Calculations on VCoRu₂ (P4/mmm) with r2SCAN yield a worst-axis ρ_0λ of 7.72 ×10⁻¹⁶ Ω m².
Calculations on Hf6RhIn2 (P-62m) with r2SCAN yield a worst-axis ρ_0λ of 31.8 ×10⁻¹⁶ Ω m².
Calculations on Mg₅Pd₆Cu (Immm) with r2SCAN yield a worst-axis ρ_0λ of 18.8 ×10⁻¹⁶ Ω m².
With r²SCAN+rVV10, we obtain for gold diantimonide (Pnnm) a worst-axis ρ_0λ of 19.1 ×10⁻¹⁶ Ω m².
Calculations on PrCuGa₃ (I4mm) with r2SCAN yield a worst-axis ρ_0λ of 21.5 ×10⁻¹⁶ Ω m².
Calculations on CaHfSb (P4/nmm) with r²SCAN+rVV10 yield a worst-axis ρ_0λ of 403 ×10⁻¹⁶ Ω m².
Calculations on Sr₂Cu₄Ga₃Ge (P4̄m2) with r2SCAN yield a worst-axis ρ_0λ of 45.1 ×10⁻¹⁶ Ω m².
With r2SCAN, we obtain for ZrPdAl (P6₃/mmc) a worst-axis ρ_0λ of 28.3 ×10⁻¹⁶ Ω m².
Calculations on Sc4Rh2ZnGa (R-3m) with r2SCAN yield a worst-axis ρ_0λ of 14.6 ×10⁻¹⁶ Ω m².
With r2SCAN, we obtain for Sc₂RhSn (P4/mmm) a worst-axis ρ_0λ of 16.9 ×10⁻¹⁶ Ω m².
Calculations on ScRuGe (P6̄2m) with r2SCAN yield a worst-axis ρ_0λ of 508 ×10⁻¹⁶ Ω m².
With r2SCAN, we obtain for RhIr2Al8 (Immm) a worst-axis ρ_0λ of 30.6 ×10⁻¹⁶ Ω m².
Calculations on LaPt₄Zn (P6̄m2) with r2SCAN yield a worst-axis ρ_0λ of 18.0 ×10⁻¹⁶ Ω m².
Calculations on CaY₂Au₃ (P4/mmm) with r2SCAN yield a worst-axis ρ_0λ of 16.3 ×10⁻¹⁶ Ω m².
With r2SCAN, we obtain for Ca₂Rh₅SiB₂ (P4/mbm) a worst-axis ρ_0λ of 32.8 ×10⁻¹⁶ Ω m².
With r2SCAN, we obtain for Ti₂Nb₄C₃Sb₃ (C2/c) a worst-axis ρ_0λ of 21.9 ×10⁻¹⁶ Ω m².